Calculated properties

crystal & space group & system & functional & remark & result & measured \\
\hline
PbCrSn2Cl8 & P-1 & - & r2SCAN+U+rVV10 & - & net moment 0.00 μB/atom & - \\
tetragonal Cd$_{2}$GeSiP$_{4}$ & I$\bar{4}$, tetragonal & V$_{\mathrm{Cd}}$, 2c site at fractional coordinates (0, 0.5, 0.25), growth optimized for forming this defect & r2SCAN with HSE06 band edges & further charges may be stable & formation energy with Fermi level at valence band top (charge +4) 1.88 eV; formation energy with Fermi level at valence band top (charge +3) 1.92 eV; formation energy with Fermi level at valence band top (charge +2) 1.95 eV; formation energy with Fermi level at valence band top (charge +1) 2.54 eV; formation energy with Fermi level at valence band top (charge 0) 2.81 eV; formation energy with Fermi level at valence band top (charge -1) 3.13 eV & - \\
HgZnS2 & Pmn21 & La on Hg's site & DD-RSH-CAM & - & transition level above valence band (+1/0) 1.88 eV; transition level below conduction band (+1/0) 0.01 eV & - \\
Mo$_{2}$B (101)/cubic TaN (100) junction & - & - & r2SCAN+rVV10 & - & work of separation 3.69 J/m²; shortest distance across 2.06 Å; contact potential 1.07 eV & - \\
PdNiTe & Pnma & (010) surface, 3.7 Å film & PBEsol+DMFT & - & largest lasting moment of a d shell in the paramagnet 0.488 μB; largest instantaneous moment of a d shell 1.030 μB & - \\
monoclinic Ba$_{2}$Y$_{3}$S$_{6}$ & C2/m, monoclinic & - & r2SCAN+rVV10 & - & plasma frequency 2.56 eV; rms Fermi velocity 5.25 ×10⁵ m/s; resistivity times mean free path 40.1 ×10⁻¹⁶ Ω m²; lowest plasma frequency 2.35 eV; highest plasma frequency 2.80 eV; resistivity times mean free path along best axis 34.2 ×10⁻¹⁶ Ω m² & - \\
MgI$_{2}$ (0001)/Ag$_{2}$GeS$_{3}$ (100) junction & - & - & r2SCAN+rVV10 & - & work of separation 0.212 J/m²; shortest distance across 3.53 Å; interface dipole -0.195 eV & - \\
orthorhombic BaGdCuSe$_{2}$S & Cmcm, orthorhombic & - & r2SCAN+rVV10 & - & band centre from the valence band top (filled shells, Cu 3d) -1.79 eV; electrons per atom (filled shells, Se 4p) 5.0; band centre from the valence band top (filled shells, Se 4p) -2.38 eV; electrons per atom (filled shells, S 3p) 5.0; band centre from the valence band top (filled shells, S 3p) -3.29 eV & - \\
trigonal Ba$_{3}$Te$_{2}$S & P$\bar{3}$m1, trigonal & - & r2SCAN + SOC & - & undoped carriers of each sign (900 K) 2.5e+15 per cm³ & - \\
monoclinic BiInS$_{2}$ & P2$_{1}$/m, monoclinic & - & r2SCAN+rVV10 & - & reflectance (450 nm) 38 %; reflectance (550 nm) 37 %; reflectance (633 nm) 35 %; reflectance (650 nm) 34 % & - \\
triclinic C$_{9}$H$_{11}$FN$_{2}$O$_{3}$ & P$\bar{1}$, triclinic & - & r2SCAN+rVV10 & - & elastic constant (C24) 1.1 GPa; elastic constant (C25) 1.2 GPa; elastic constant (C26) -0.5 GPa; elastic constant (C34) 8.1 GPa; elastic constant (C35) 7.1 GPa; elastic constant (C36) 2.8 GPa & - \\
monoclinic SrAg$_{3}$Bi$_{2}$ & C2/m, monoclinic & - & r2SCAN+rVV10 & - & calculated band gap 0.00 eV & - \\
tetragonal Ag$_{2}$MgGeS$_{4}$ & I$\bar{4}$, tetragonal & temperature: 300 K & r²SCAN & - & lattice thermal conductivity 0.67 W/(m K); isotopically pure lattice thermal conductivity 0.68 W/(m K); lattice thermal conductivity in 100 nm grains 0.59 W/(m K); lattice thermal diffusivity 0.40 mm²/s; isochoric heat capacity 1.68 MJ/(m³ K); heat capacity weighted anharmonic linewidth percent of frequency 5.1 & - \\
monoclinic Zr$_{4}$Zn$_{2}$O & C2/m, monoclinic & - & r²SCAN & - & bulk modulus 131 GPa & - \\
monoclinic La$_{8}$Sb$_{4}$Te$_{3}$ & C2/m, monoclinic & - & r2SCAN+rVV10 & - & volume 35.9 Å³/atom & - \\
trigonal Rb$_{3}$NaW$_{2}$O$_{8}$ & P$\bar{3}$m1, trigonal & - & r²SCAN & - & cohesive energy with spin-orbit coupling 5.30 eV/atom & - \\
orthorhombic VSn$_{2}$ & Fddd, orthorhombic & - & rMS-RPBEl & doubtful: it includes the strain energy of another functional's geometry & energy of formation -0.13 eV/atom & - \\
triclinic KTl$_{2}$MnBr$_{6}$ & P$\bar{1}$, triclinic & - & r2SCAN+U+rVV10 & - & Curie temperature 5.9 K; mean field temperature 13 K; Curie Weiss temperature 13 K; magnon bandwidth 3.1 meV & - \\
Ta & Im-3m & - & r²SCAN & - & electron-phonon coupling constant λ 1.020; electrons' mean free path at 300 K 3.350 nm & electron–phonon coupling constant 0.7 (empirical, from tunnelling and Tc data) \\
orthorhombic La$_{3}$AsO$_{6}$ & Cmc2$_{1}$, orthorhombic & - & r²SCAN & - & volume 17.0 Å³/atom & - \\
delafossite CuAlO$_{2}$ & R$\bar{3}$m, rhombohedral & hole-type charge carriers & r2SCAN + SOC & - & Seebeck coefficient at 300 K (doping 1e+18 per cm³) 833 μV/K; Seebeck coefficient at 300 K (doping 1e+19 per cm³) 634 μV/K; Seebeck coefficient at 300 K (doping 1e+20 per cm³) 436 μV/K; Seebeck coefficient at 300 K (doping 1e+21 per cm³) 238 μV/K & - \\
trigonal LaTiSbO$_{6}$ & P$\bar{3}$1c, trigonal & - & r²SCAN & - & gap slope with pressure 19.2 meV/GPa; calculated gap slope with log volume -2.68 eV; calculated least direct gap slope with log volume -3.34 eV; hydrostatic bulk modulus 140 GPa & - \\
RbNa2AgF8 & P-1 & - & r²SCAN & - & net moment 0.00 μB/atom & - \\
trigonal RbLaCdCl$_{6}$ & P$\bar{3}$1c, trigonal & - & r2SCAN+rVV10 & - & energy of formation -2.21 eV/atom & - \\
trigonal InAlSb$_{2}$ & P3m1, trigonal & -2.25% (0001) biaxial strain & PBEsol & - & lowest optical phonon at the zone centre (negative if imaginary) 32.59 cm⁻¹; mean lattice thermal conductivity at 300 K 9.596 W/(m K); lattice thermal conductivity across the c axis at 300 K 9.970 W/(m K); lattice thermal conductivity along the c axis at 300 K 8.849 W/(m K); mean lattice thermal conductivity at 300 K with a single isotope of each element 9.652 W/(m K) & - \\
rhombohedral ScCl$_{3}$ & R$\bar{3}$, rhombohedral & - & PBE+D3 & - & energy of formation -2.27 eV/atom & formation enthalpy -220.8 kcal/mol (298 K) \\
orthorhombic K$_{2}$PtTe$_{2}$ & Immm, orthorhombic & - & r2SCAN+rVV10 & - & calculated least direct gap 1.40 eV; calculated band gap with spin-orbit coupling 0.84 eV & - \\
Sc2O2Te & P21/m & - & r²SCAN & - & energy of formation -3.06 eV/atom & - \\
NdPt$_{2}$ (110)/CaF$_{2}$ (110) junction & - & - & r2SCAN+rVV10 & - & shortest distance across 2.38 Å; interface dipole 1.92 eV & - \\
Ca4GdO(BO3)3 & Cm & - & HSEsol & - & isotropic shear modulus 45.4 GPa; isotropic Young's modulus 120 GPa; isotropic Poisson's ratio 0.319; elastic constant C11 180 GPa; elastic constant C12 70.6 GPa; elastic constant C13 87.2 GPa & - \\
cubic YAg$_{6}$O$_{8}$Cl & Fm$\bar{3}$m, cubic & - & r²SCAN & - & energy of formation -0.81 eV/atom & - \\
tetragonal BaNiRhSb$_{2}$ & I$\bar{4}$m2, tetragonal & - & r²SCAN & - & mean Bader basin volume (Ba) 26.9 Å³; mean Bader basin volume (Ni) 16.2 Å³; mean Bader basin volume (Rh) 21.8 Å³; mean Bader basin volume (Sb) 27.8 Å³ & - \\